First-principles data

Within r2SCAN+rVV10, RbCaIBr2 (P4mm) is found to have a volume of the conventional unit cell (Z = 1) of 196.8 Å³.